Calculations on NaLaZr2O6 [R3] with DD-r2SCANH yield a calculated band gap of 6.33 eV.